DFT results

We ran DFT-r2SCAN on antiferroelectric sodium cyanide and found that its elastic modulus c11 is 44.9 GPa, its elastic modulus c12 is 8.0 GPa, its elastic modulus c13 is 22.9 GPa, its elastic modulus c22 is 43.0 GPa, its elastic modulus c23 is 9.9 GPa and its elastic modulus c33 is 75.3 GPa.
We ran DFT-r2SCAN on SrPtIrO6 (P312) (at 300 K) and found that its median group speed of heat-carrying modes in the direction of poorest heat conduction is 1.3 km s⁻¹ and its median lifetime of the phonons responsible for heat conduction along the hardest heat-flow direction is 17 ps.
We ran r²SCAN+U on α-manganese tetrafluoride (at 600 K) and found that its κL ∥ a (within one 100 nm grain) is 1.7 W/m-K, its lattice thermal conductivity along the b axis within a single 100 nm grain is 1.7 W/m-K and its lattice thermal conductivity κL of an individual 100 nm crystallite along the c axis is 0.58 W/m-K.
When Zr incorporated on the Sc sublattice in AgScSe2 (P-3m1) (in the growth that favours it most) is calculated with r²SCAN with HSE06 band edges, the defect formation energy E^f for a mid-gap Fermi level is 0.52 eV.
When YSc3O6 (P2_1/m) is calculated with DFT-r2SCAN, the elastic modulus c11 is 303 GPa, the elastic modulus c12 is 82.4 GPa, the elastic modulus c13 is 117 GPa, the elastic modulus c22 is 357 GPa, the elastic modulus c23 is 120 GPa and the elastic modulus c33 is 350 GPa.
We ran a learned potential, harmonic, on a structure that the potential relaxed and DFT didn't on BaInO (P4/mmm) and found that its minimum optical mode frequency at Γ from a machine-learning force field (MLFF, imaginary modes negative) is 26 1/cm, its maximum phonon frequency at Γ from a machine-learned interatomic potential (no NAC) is 377 1/cm, its lowest cell-doubling zone-boundary phonon frequency (MLIP, imaginary modes shown as negative) is -10 1/cm, its largest imaginary phonon frequency from a machine-learning potential (given as negative, 0 if none) is -10 1/cm and its highest phonon frequency from a machine-learned interatomic potential is 415 1/cm.
We ran DFT-HSE06 on interstitial Mg in monoclinic ZrO2 (P21/c) (remark: further charges may be stable) and found that its luminescence band width at room temperature for capture of a hole by the defect with charge +1 is 0.63 eV.
When K2ZnTiO4 (Pca21) is calculated with DFT-HSE06, the computed direct gap Eg^dir is 5.41 eV, the theoretical density is 3.30 g/cm3 and the energy relative to competing phases is 0 meV per atom.